Simulation summary

| formula | space group | functional | result |
|---|---|---|---|
| Ga3LuO6 | R3 | GGA-PBE | unit-cell volume (hexagonal axes, Z = 3) 328.0 Å³ |
| SiO2 | Pnma | GGA-PBEsol | cell volume V (12 atoms) 102.0 Å³ |
| CuPb5 | P4/mmm | SevenNet-0 (machine-learned potential) | unit cell volume (Z = 1) 170.6 Å³; volume per atom 28.44 Å³ |
| open-framework Si (Si24) | - | r²SCAN | cell volume V (24 atoms) 522.4 Å³ |
| BaZn2Sn3 | P6/mmm | GGA-PBEsol | volume of the conventional unit cell (6 atoms) 155.4 Å³ |
| Sc2N | P-3m1 | SevenNet-l3i5 (machine-learned potential) | cell volume 49.34 Å³; number of atoms in the cell 3; volume per atom 16.45 Å³ |
| Mn2NiZnC | P4/mmm | GGA-PBEsol | conventional cell volume (Z = 1) 53.78 Å³; volume per atom 10.76 Å³ |
| LiSb2 | Cmcm | PET-OMat-S (machine-learned potential) | conventional cell volume 296.3 Å³; number of formula units Z 4 |
| CsLiCl2 | P4/mmm | r²SCAN | cell volume 284.0 Å³; number of formula units Z 2; volume per atom 35.50 Å³ |
| AsTe2 | P21 | r2SCAN+rVV10 | unit cell volume (Z = 8) 744.5 Å³ |
| Y2PtCu | Amm2 | HSE | unit-cell volume (8 atoms) 176.7 Å³; volume per atom 22.09 Å³ |
| NiCoSn2 | P6/mmm | MACE-MPA-0 (machine-learned potential) | unit cell volume (12 atoms) 205.2 Å³; volume per atom 17.10 Å³ |
| Mn2Fe4Al5Sn | Imm2 | r²SCAN | unit cell volume 383.2 Å³; number of formula units Z 2 |
| Sc4TaN5 | I4/m | r²SCAN | unit cell volume (20 atoms) 221.0 Å³; volume per atom 11.05 Å³ |
| Ti6MoW3Al2 | I4mm | BEEF-vdW | cell volume V 388.8 Å³; number of formula units Z 2 |
| Ba2Mg3Sn4 | C2/m | r²SCAN | volume of the unit cell (Z = 4) 1103 Å³ |
| Mg2Zn3SSe4 | R3m | HSE | volume of the unit cell (hexagonal axes) 709.1 Å³; number of formula units Z 3 |
| Ca3Ni4Ga4 | I-43m | r²SCAN | unit cell volume 393.4 Å³; number of atoms in the cell 22; volume per atom 17.88 Å³ |
| Ni5PtSi3 | Amm2 | r2SCAN+rVV10 | unit cell volume 209.5 Å³; number of atoms in the cell 18 |
| ThZrCl8 | C2 | r2SCAN+rVV10 | unit cell volume (20 atoms) 537.0 Å³ |
| NdTe2 | P4/nmm | revTPSS | cell volume V 181.7 Å³; number of formula units Z 2 |
| Nb4C3Hf | P63/mmc | GGA-PBEsol | conventional cell volume (16 atoms) 214.3 Å³ |
| BiSb3Se6 | Pm | LDA | cell volume V (10 atoms) 259.4 Å³ |
| In4ScAlN6 | P3m1 | GGA-PBEsol | volume of the unit cell 172.9 Å³; number of atoms in the cell 12 |
| MgCdSSe | Pmm2 | GGA-PBEsol | volume of the conventional unit cell (4 atoms) 101.3 Å³; volume per atom 25.33 Å³ |
| Hf2Sb2H | C2/m | r²SCAN | conventional cell volume (20 atoms) 378.0 Å³ |
| 1T-TiTe2 | P-3m1 | r2SCAN+rVV10 | cell volume V (Z = 1) 81.93 Å³ |
| Ba2MgS2I2 | I4/mmm | BLYP+D3(BJ) | unit cell volume 441.9 Å³; number of formula units Z 2 |
| Nb2TaMo2 | I4/mmm | r²SCAN | volume of the conventional unit cell 169.6 Å³; number of atoms in the cell 10 |
| TiAsSe | P4/nmm | r2SCAN+rVV10 | conventional cell volume 105.3 Å³; number of atoms in the cell 6 |
| PdTeSe | P3m1 | optB88-vdW | cell volume (3 atoms) 70.60 Å³ |
| HfTiN | Pmn21 | GGA-PBE | unit cell volume (6 atoms) 83.88 Å³ |